formula & symmetry & method & result \\
\hline
SrCaCl$_{2}$Br$_{2}$ & P$\bar{1}$ & r2SCAN & unit cell volume 367.4 Å³; number of formula units Z 2; volume per atom 30.61 Å³ \\
CsLa2Ir2Si8 & Cmmm & r2SCAN & unit-cell volume (26 atoms) 560.6 Å³; volume per atom 21.56 Å³ \\
InSe3 & P1 & r2SCAN & unit cell volume 243.7 Å³; number of atoms in the cell 8 \\
CuFe(CN)3 & P-1 & r2SCAN & cell volume 254.2 Å³; number of formula units Z 2 \\